Computed values

r2SCAN+rVV10 gives tetragonal AlInP2 (100) [zincblende (110)]/hexagonal BN (0001) a work of separation of 0.28 J m-2, a shortest film–substrate distance of 3.35 angstrom and a dipole potential step across the interface of 0.31 eV.

r2SCAN+rVV10 gives rhombohedral Ti5Al2C3 (0001)/body-centered cubic Nb (110), fit 3 a work of separation of 4.29 J m-2, a shortest film–substrate distance of 2.90 angstrom and a V_CPD of -0.00165 eV.

r2SCAN+rVV10 gives orthorhombic Rb2Se3 (110)/orthorhombic La4O4Se3 (100) a work of separation of 0.32 J m-2, a shortest film–substrate distance of 2.62 angstrom and a dipole potential step across the interface of -0.18 eV.

r2SCAN+rVV10 predicts that Ag (111) on a Ti-terminated Ti5Si3 (0001) (Mn5Si3 structure) substrate has a work of separation of 2.29 J m-2, a W_adh (upper limit 2 × metal surface energy) of 2.29 J m-2, an equilibrium wetting angle θeq of 32 ° and an interfacial separation of 1.71 angstrom.

r2SCAN+rVV10 gives body-centered cubic Ta (110)/monoclinic AlGa3N4 (010) [wurtzite (11-20)] (remark: this method failed a lab check: work of separation) a work of separation of 3.05 J m-2.

r2SCAN+rVV10 predicts that monoclinic ZnV2O6 (201)/orthorhombic SiS2 (100) has a work of separation of 0.24 J m-2, a shortest film–substrate distance of 1.73 angstrom and a dipole potential step across the interface of 0.32 eV.

r2SCAN+rVV10 gives cubic YPd3 (100)/tetragonal Nb5Te4 (110) a work of separation of 1.86 J m-2, a shortest film–substrate distance of 2.49 angstrom and a V_CPD of 0.88 eV.

r2SCAN+rVV10 gives face-centered cubic Pt (111)/wurtzite-derived Mg2PN3 (100) (remark: this method failed a lab check: work of separation) a work of separation of 1.97 J m-2.

r2SCAN+rVV10 gives cubic GeTe (100)/orthorhombic PrScO3 (101), fit 2 a work of separation of 1.07 J m-2, a shortest film–substrate distance of 1.78 angstrom and a dipole potential step across the interface of 0.731 eV.

r2SCAN+rVV10 gives Pm-3m Ni3Si(100) on Fm-3m TiN(100) a work of separation of 2.94 J m-2, a shortest film–substrate distance of 1.97 angstrom and a V_CPD of 2.23 eV.

r2SCAN+rVV10 predicts that monoclinic Ta2O5 (100)/palmierite-type Sr3V2O8 (0001) has a work of separation of 1.03 J m-2, a shortest film–substrate distance of 2.07 angstrom and a dipole potential step across the interface of 3.19 eV.

r2SCAN+rVV10 predicts that cubic CdSe (100)/orthorhombic Sb2Se3 (100) has a work of separation of 0.27 J m-2, a shortest film–substrate distance of 2.87 angstrom and a dipole potential step across the interface of 0.48 eV.